DFT results

r2SCAN+D4 gives LiOH·H2O (C2/m, monoclinic) a unit cell volume (Z = 4) of 177.1 Å³ and a volume per atom of 7.380 Å³.
revPBE predicts that Cs2VPbBr6 (Fm-3m, cubic) has a volume of the unit cell (Z = 4) of 1492 Å³.
r2SCAN+U predicts that LiLa4NiO8 (Cmmm) has a volume of the conventional unit cell (Z = 2) of 363.2 Å³.
rev-vdW-DF2 predicts that In4Ta4MoSe10 (Amm2, orthorhombic) has a unit cell volume (38 atoms) of 868.7 Å³.
EAM (force field) predicts that Al (P6/mmm) has a unit cell volume (3 atoms) of 50.89 Å³ and a volume per atom of 16.96 Å³.
PBEsol predicts that TaTiCo3Al3 (Pmm2, orthorhombic) has a volume of the conventional unit cell of 107.0 Å³ and a number of formula units Z of 1.
PBE gives TmLa (P-6m2, hexagonal) a unit cell volume of 72.12 Å³ and a number of atoms in the cell of 2.
PBEsol gives Rb2MgZn2Se4 (C2/m) a volume of the unit cell of 462.7 Å³, a number of atoms in the cell of 18 and a volume per atom of 25.71 Å³.
PET-OMat-S (machine-learned potential) gives PdNiSn2 (P4mm, tetragonal) a unit-cell volume (4 atoms) of 73.27 Å³.
r2SCAN+rVV10 gives Th3PaC4 (C2/m) a unit cell volume (16 atoms) of 294.9 Å³.
GFN1-xTB (tight binding) gives In3Al2P5 (R3m, rhombohedral) a unit cell volume (hexagonal axes) of 733.3 Å³ and a number of atoms in the cell of 30.
r2SCAN predicts that Ba2MgO3 (C2/c) has a unit cell volume (48 atoms) of 849.0 Å³.
PBEsol predicts that MnBeZn2O4 (I-42m, tetragonal) has a unit cell volume of 167.8 Å³, a number of formula units Z of 2 and a volume per atom of 10.49 Å³.
LDA predicts that wurtzite ZnO has a unit cell volume of 44.90 Å³ and a number of formula units Z of 2.
r2SCAN+rVV10 gives Ti2C (P-3m1, trigonal) a cell volume of 39.53 Å³ and a number of atoms in the cell of 3.
r2SCAN+SOC predicts that Sr2AgZn (P4/mmm) has a volume of the conventional unit cell of 117.6 Å³ and a number of formula units Z of 1.
MACE-MPA-0 (machine-learned potential) predicts that Nb3ZrN4 (Pm-3m) has a unit cell volume (8 atoms) of 90.89 Å³.
PBE predicts that Sc3MnSi3 (C2/m, monoclinic) has a unit cell volume of 481.6 Å³, a number of atoms in the cell of 28 and a volume per atom of 17.20 Å³.
BEEF-vdW gives anti-NiAs-type NbN a cell volume V of 43.10 Å³ and a number of formula units Z of 2.
MACE-MPA-0 (machine-learned potential) predicts that Sc3AlN (Cmmm, orthorhombic) has a unit cell volume of 345.6 Å³, a number of atoms in the cell of 20 and a volume per atom of 17.28 Å³.
r2SCAN gives PuIn2Bi (P4/mmm, tetragonal) a volume of the unit cell (4 atoms) of 107.4 Å³.
PBEsol predicts that SrZrPd2 (P4/mmm, tetragonal) has a unit cell volume (Z = 1) of 85.73 Å³.
r2SCAN predicts that OsIr (P4/nmm, tetragonal) has a unit cell volume (4 atoms) of 56.48 Å³.
r2SCAN+U predicts that Y2AgNiO5 (P3, trigonal) has a volume of the unit cell (Z = 8) of 960.5 Å³.
PBEsol predicts that Ru4RhCoAl6 (P4mm) has a cell volume (12 atoms) of 155.4 Å³.
r2SCAN gives InPbSi (P63/mmc, hexagonal) a unit-cell volume of 147.8 Å³, a number of formula units Z of 2 and a volume per atom of 24.64 Å³.
SevenNet-0 (machine-learned potential) predicts that layered α-LiAlO2 has a volume of the unit cell (hexagonal axes) of 99.73 Å³ and a number of formula units Z of 3.
r2SCAN gives CeCoNiAl (P63mc, hexagonal) a unit cell volume of 135.1 Å³ and a number of atoms in the cell of 8.
PET-OMAD-S (machine-learned potential) gives YScInN3 (P3m1, trigonal) a cell volume (6 atoms) of 75.81 Å³.
rVV10 predicts that HfZrTiTe6 (R3, rhombohedral) has a unit-cell volume (hexagonal axes, Z = 3) of 817.5 Å³.
r2SCAN+U predicts that Fe(SeO4)Cl (P4/nmm, tetragonal) has a conventional cell volume of 208.0 Å³, a number of atoms in the cell of 14 and a volume per atom of 14.86 Å³.
LDA gives PdSn (P63/mmc, hexagonal) a unit cell volume (4 atoms) of 77.13 Å³ and a volume per atom of 19.28 Å³.